{"compound": "tetragonal Sr2AuSb", "space_group": "P4/mmm", "method": "GGA-PBEsol", "cell volume per atom [A^3/atom]": 29.3}
{"compound": "TiMnRhSi", "space_group": "F-43m", "method": "HSE", "cell volume per atom [A^3/atom]": 12.5}
{"compound": "triclinic SbI3Br2Cl6", "space_group": "P-1", "system": "at a pressure of 4.5 GPa", "method": "rVV10", "cell volume per atom [A^3/atom]": 26.5}
{"compound": "CoCuAuNi2", "space_group": "P4mm", "system": "+0.8% biaxial strain in the (001) plane", "method": "HSE", "remark": "doubtful", "cell volume per atom [A^3/atom]": 13.3}